Simulation summary

Q: What does r2SCAN+rVV10 give for the (100) surface of orthorhombic LiSrBeSi (space group Cmcm)?
A: The work function is 3.33 eV.

Q: What does r2SCAN+rVV10 give for the (103) surface of tetragonal Sr7Bi3O2 (space group I4/mmm) (top layer half a layer of Bi, then Sr)?
A: The work function is 2.54 eV.

Task: estimate the r²SCAN result for the (11-20) surface of Zr6SiSb2 (space group P-62m) (ending in 2 Zr over SiSb2).
Answer: work function 3.18 eV

Task: estimate the HSE06 result for the (010) surface of Y2CoSi2 (space group C2/m) (6.1 Å film).
Answer: work function 3.69 eV

Task: estimate the GGA-PBEsol result for the (100) surface of orthorhombic WNiAl (space group Cmmm) (thickness t = 8.1 Å).
Answer: work function 4.58 eV

Q: What does r²SCAN give for the (101) surface of tetragonal ScCu2 (space group I4/mmm) (top layer half a layer of Cu, then Cu)?
A: The work function is 4.17 eV.

Task: estimate the r²SCAN result for the (101) surface of tetragonal SrPd2Al9 (space group I41/amd) (top layer Sr, then 2 Al).
Answer: work function 3.38 eV

Q: What does GGA-PBEsol give for the (11-21) surface of hexagonal vanadium digermanide (VGe2) (space group P6222)?
A: The work function is 4.38 eV.